First-principles data

- Co3IrSiGe (Pm): SevenNet-0 (machine-learned potential) cell volume V 145.8 Å³, number of atoms in the cell 12
- orthorhombic H11 N1 O2 Si4 Te1 (Pmn2_1): MACE-MPA-0+D3(BJ) (machine-learned potential) (remark: doubtful: it relaxed to a cell whose proportions differ from the given one's by over 8%) volume of the conventional unit cell (Z = 2) 549.7 Å³
- orthorhombic Br4 Cu1 Na2 (Cmmm): r²SCAN volume of the unit cell 386.8 Å³, number of formula units Z 2
- trigonal Ni1 Ru1 (P-3m1): PET-OMat-S (machine-learned potential) unit cell volume 50.05 Å³, number of atoms in the cell 4, volume per atom 12.51 Å³